HSE06 + spin-orbit coupling run on Ba3CaSe4 (Cmmm), electrons finished: Seebeck coefficient at 900 K (doping 1e+18 per cm³) = -636 μV/K, Seebeck coefficient at 900 K (doping 1e+19 per cm³) = -438 μV/K, Seebeck coefficient at 900 K (doping 1e+20 per cm³) = -246 μV/K, Seebeck coefficient at 900 K (doping 1e+21 per cm³) = -89 μV/K
SCAN run on LaPd₄Zn (Cmmm), (100) biaxial strain, ε = -4.5% finished: density of states within about 0.2 eV of the Fermi level = 0.340 states/eV per atom
r2SCAN run on AgSbTe₂ (Fd3̄m), (110) surface, 15.0 Å thick (remark: doubtful: the k-mesh, or the interpolation on it, may be too coarse) finished: work function = 4.32 eV
r2SCAN run on SrZn₃ (Pnma) finished: states at the Fermi level per eV per atom of its element (Sr 4d) = 0.85, states at the Fermi level per eV per atom of its element (Zn 3d) = 0.006
r2SCAN run on ErNiB₄ (I4/mmm) finished: states at the Fermi level per eV per atom of its element (Er 5d) = 0.40, states at the Fermi level per eV per atom of its element (Ni 3d) = 0.61, states at the Fermi level per eV per atom of its element (B 2p) = 0.13
HSE06 run on SrCaFeN₂ (C2/m), under uniaxial strain of -1.5% in the [100] direction finished: volume = 17.9 Å³ per atom
r2SCAN run on SrMg₂Pt (Cmcm) finished: colour CIELAB (L*) = 81, colour CIELAB (a*) = 2, colour CIELAB (b*) = 6, colour CIELAB (C*) = 6
r2SCAN run on NbSi (P2₁2₁2₁) finished: states at the Fermi level = 0.36 per eV per atom
r2SCAN run on Ag₅GeO₄ (P2₁/c), (011) surface finished: surface energy = 0.67 J/m²
r2SCAN run on LaY₆Sc₂ (P6̄2m) finished: log moment slope with log volume = 2.48
r2SCAN+rVV10 run on Bi2Sn3Te2S4 (R-3m), 119Sn Mössbauer spectrum finished: mean isomer shift against CaSnO3 or SnO2 = 3.83 mm/s
r2SCAN + spin-orbit coupling run on YCu₃Te₃ (Pnnm) finished: valence spin splitting = 0.00 meV, valence spin splitting coefficient α = 0.00 eV Å, conduction spin splitting = 0.00 meV, conduction spin splitting coefficient α = 0.00 eV Å